Compound	Symmetry	Method	λe-ph	Mean free path le of conduction electrons at room temperature [nm]
HfPdIn	Cmcm	r2SCAN	0.540	4.234
W2IrRh	Cmmm	r2SCAN	0.354	12.69
ScZrAl4	F-43m, no. 216	r2SCAN	0.112	15.75